Computed values

## triclinic F<sub>2</sub>NbS<sub>2</sub> (P-1, #2)
r2SCAN+rVV10 results
rms displacement at 298 K (F, a): 0.098 Å
rms displacement at 298 K (F, b): 0.094 Å
rms displacement at 298 K (F, c): 0.111 Å

## monoclinic Ca<sub>5</sub>S<sub>6</sub>Sr (C2/m, #12)
r²SCAN results
rms displacement at 298 K (Sr, a): 0.086 Å
rms displacement at 298 K (Sr, b): 0.086 Å
rms displacement at 298 K (Sr, c): 0.086 Å
rms displacement at 298 K (Ca, a): 0.091 Å
rms displacement at 298 K (Ca, b): 0.091 Å
rms displacement at 298 K (Ca, c): 0.091 Å

## Ag2CdO4 (I41/a)
r²SCAN results
rms displacement at 298 K (Ag, c): 0.065 Å
rms displacement at 298 K (Ag, perpendicular to c): 0.071 Å
rms displacement at 298 K (Cd, c): 0.096 Å
rms displacement at 298 K (Cd, perpendicular to c): 0.083 Å
rms displacement at 298 K (O, c): 0.079 Å
rms displacement at 298 K (O, perpendicular to c): 0.090 Å

## chalcopyrite CuGaTe2 (I-42d)
r2SCAN+rVV10 results
rms displacement at 298 K (Cu, c): 0.123 Å
rms displacement at 298 K (Cu, perpendicular to c): 0.124 Å
rms displacement at 298 K (Ga, c): 0.106 Å
rms displacement at 298 K (Ga, perpendicular to c): 0.108 Å
rms displacement at 298 K (Te, c): 0.100 Å
rms displacement at 298 K (Te, perpendicular to c): 0.100 Å

## orthorhombic O<sub>6</sub>TeY<sub>2</sub> (P2<sub>1</sub>2<sub>1</sub>2<sub>1</sub>, #19)
r²SCAN results
rms displacement at 298 K (O, a): 0.083 Å
rms displacement at 298 K (O, b): 0.083 Å
rms displacement at 298 K (O, c): 0.079 Å

## orthorhombic O<sub>11</sub>P<sub>2</sub>W<sub>2</sub> (Pnma, #62)
r²SCAN results
rms displacement at 298 K (O, a): 0.101 Å
rms displacement at 298 K (O, b): 0.102 Å
rms displacement at 298 K (O, c): 0.101 Å

## tetragonal Co<sub>2</sub>Ge<sub>2</sub>La (I4/mmm, #139)
r²SCAN results
rms displacement at 298 K (La, c): 0.086 Å
rms displacement at 298 K (La, perpendicular to c): 0.072 Å
rms displacement at 298 K (Co, c): 0.081 Å
rms displacement at 298 K (Co, perpendicular to c): 0.076 Å
rms displacement at 298 K (Ge, c): 0.084 Å
rms displacement at 298 K (Ge, perpendicular to c): 0.072 Å

## monoclinic Br<sub>5</sub>IK<sub>6</sub> (C2/m, #12)
r2SCAN+rVV10 results
rms displacement at 298 K (K, a): 0.168 Å
rms displacement at 298 K (K, b): 0.168 Å
rms displacement at 298 K (K, c): 0.168 Å
rms displacement at 298 K (I, a): 0.161 Å
rms displacement at 298 K (I, b): 0.163 Å
rms displacement at 298 K (I, c): 0.162 Å

## Ta2S3 (P6322)
r²SCAN results
rms displacement at 298 K (Ta, c): 0.055 Å
rms displacement at 298 K (Ta, perpendicular to c): 0.057 Å
rms displacement at 298 K (S, c): 0.065 Å
rms displacement at 298 K (S, perpendicular to c): 0.065 Å